DFT results

CoCuScSi2 (I-4m2) by DFT (r2SCAN) → width of the hyperbolic frequency range 0.00 eV, average interband ε₂ between 800 and 2500 nm 29
B2Co5SiZn2 (P4/mbm) by DFT (r2SCAN) → width of the hyperbolic frequency range 0.00 eV, average interband ε₂ between 800 and 2500 nm 35
Ag6In2Mg3 (C2/m) by DFT (r2SCAN) → width of the hyperbolic frequency range 0.00 eV, average interband ε₂ between 800 and 2500 nm 37
Ca5PdPt4 (P4/mmm) by DFT (r2SCAN) → width of the hyperbolic frequency range 0.00 eV, average interband ε₂ between 800 and 2500 nm 46
La2MgSn (P4/mmm) by DFT (r2SCAN) → width of the hyperbolic frequency range 0.00 eV, average interband ε₂ between 800 and 2500 nm 33
C14 Laves phase ScTc2 (P6_3/mmc) by DFT (r2SCAN) → width of the hyperbolic frequency range 0.00 eV, average interband ε₂ between 800 and 2500 nm 62
Ag5La4Sc (P4/mmm) by DFT (r2SCAN) → width of the hyperbolic frequency range 0.00 eV, average interband ε₂ between 800 and 2500 nm 28
AlHf4Pd (I422) by DFT (r2SCAN) → width of the hyperbolic frequency range 0.00 eV, average interband ε₂ between 800 and 2500 nm 56
BiIn3 (I4/mmm) by r2SCAN+rVV10 → width of the hyperbolic frequency range 0.00 eV, average interband ε₂ between 800 and 2500 nm 62
GaMg2PdZn (P2_1/m) by DFT (r2SCAN) → width of the hyperbolic frequency range 0.00 eV, average interband ε₂ between 800 and 2500 nm 55
Au3Ir3La8N (R-3m) by DFT (r2SCAN) → width of the hyperbolic frequency range 0.00 eV, average interband ε₂ between 800 and 2500 nm 33
S2SbY4 (Cmcm) by DFT (r2SCAN) → width of the hyperbolic frequency range 0.00 eV, average interband ε₂ between 800 and 2500 nm 31
Zr10RhSb5 (I422) by DFT (r2SCAN) → width of the hyperbolic frequency range 0.00 eV, average interband ε₂ between 800 and 2500 nm 45
AuIrZn2 (P4/mmm) by DFT (r2SCAN) → width of the hyperbolic frequency range 0.00 eV, average interband ε₂ between 800 and 2500 nm 30
Ba2CuGa4Pt3 (P-4m2) by DFT (r2SCAN) → width of the hyperbolic frequency range 0.00 eV, average interband ε₂ between 800 and 2500 nm 38
LaPd4Al (Cmmm) by DFT (r2SCAN) → width of the hyperbolic frequency range 0.00 eV, average interband ε₂ between 800 and 2500 nm 45